First-principles data

## orthorhombic Sm3AlS6 (Cmc2_1, orthorhombic)
r²SCAN results
maximum thickness-mode coupling k_t² for longitudinal bulk acoustic waves: 0.1 %
maximum longitudinal piezoelectric strain coefficient: 1.5 pC/N
e<sub>33</sub>,max: 0.08 C/m2
highest e<sub>31</sub>,f of a substrate-clamped film: 0.18 C/m2
maximum longitudinal piezoelectric voltage coefficient: 12.8 mV m/N
maximum piezoelectric energy-harvesting FOM (e<sub>31</sub>,f)²/(ε_0ε_r): 0.3 GPa